Calculated properties

hexagonal FrAs4O6Cl (P6/mmm, No. 191) by r²SCAN+rVV10 -> conventional cell volume (Z = 1) 231.0 Å³, volume per atom 19.25 Å³